- monoclinic calcium iron platinum oxide Ca2FePtO6 (P21/c, #14), (001)-oriented surface, Ca2O2-terminated, with 2 O beneath: r2SCAN meta-GGA WF 3.40 eV
- Nb6Co16Si7 (Fm-3m), (100) surface, ending in 4 Co over 4 Co and Nb: r2SCAN meta-GGA WF 4.36 eV